Simulation summary

Sc2MnIr3Si4 (space group P-4m2)
functional: DFT-r2SCAN
total magnetic moment per atom: 0.00 μ_B/atom

Pd2In3 (space group P-3m1), (0001) surface plane, In-terminated, with Pd beneath
functional: DFT-r2SCAN
surface relaxation Δz of the outer In atoms (relative to the slab center, outward positive): -0.04 angstrom

Cr5RhIr6 (space group Immm)
functional: DFT-r2SCAN
per-atom electron population of the occupied Cr(3d) states: 5.0
centre of gravity of the occupied Cr 3d states with respect to the Fermi energy: -2.07 eV
per-atom electron population of the occupied Rh(4d) states: 8.2
centre of gravity of the occupied Rh 4d states with respect to the Fermi energy: -3.39 eV
per-atom electron population of the occupied Ir(5d) states: 7.9
centre of gravity of the occupied Ir 5d states with respect to the Fermi energy: -3.32 eV

Y2Ag3 (space group I4/mmm), on the lattice of Sc2Ag3
functional: GAM
remark: without LO-TO splitting
maximum zone-center phonon frequency (no LO-TO splitting): 184 1/cm

La2Am (space group R-3m)
functional: DFT-r2SCAN
perceptual lightness L*: 84
CIELAB a* (+ red, − green): -1
b* coordinate in CIELAB colour space: 1
chroma (C*ab): 1

V6GaSi (space group Amm2)
functional: DFT-r2SCAN
principal component of the electric field gradient at the gallium site: 1.98 ×10²¹ V/m²
EFG asymmetry parameter η at the Ga site: 0.02
magnitude of the Ga quadrupole coupling constant: 8.18 MHz
position of the highest-frequency peak in the gallium NQR spectrum: 4.09 MHz
principal component of the electric field gradient at the silicon site: -0.72 ×10²¹ V/m²
EFG asymmetry parameter η at the Si site: 0.28

SrIn2S4 (strontium thioindate) (space group Fddd), In monovacancy, Wyckoff site 32h, x = 0.09, y = 0, z = 0.95, growth conditions giving the lowest defect formation energy
functional: r2SCAN+rVV10 with HSE06 band edges
remark: further charges may be stable
midgap formation energy: 2.20 eV

RhPd9Cu2 (space group P4/mmm)
functional: DFT-r2SCAN
saturation magnetisation μ_0M_s: 0.26 T
P(EF): -35 %

Mg5Cu4 (space group C2/m)
functional: DFT-r2SCAN
ε2^inter(0.5 eV): 50
ε2^inter(0.75 eV): 23
ε2^inter(1 eV): 20
ε2^inter(1.25 eV): 20
ε2^inter(1.5 eV): 19
ε2^inter(2 eV): 21

Ag2Cu2F7 (space group C2/m)
functional: DFT-HSE06
largest sphere-integrated Cu moment magnitude: 0.79 μB
largest sphere-integrated Ag moment magnitude: 0.32 μB

NaTa3N5 (space group C2/m), non-spin-polarized
functional: DFT-r2SCAN
ρ: 9.96 g cm⁻³
cohesive energy (E_coh): 6.61 eV/atom
total DOS at the Fermi energy: 0.14 per eV per atom

erbium stannate pyrochlore
functional: DFT-r2SCAN
electron–LO-phonon coupling constant αe: 1.85
electron polaron binding energy Ep: 110 meV
polaron-renormalized electron effective mass: 0.50 m_0
Fröhlich coupling constant α for holes: 4.00
E_bind of the hole polaron: 246 meV
hole effective mass including the polaron correction: 5.1 m_0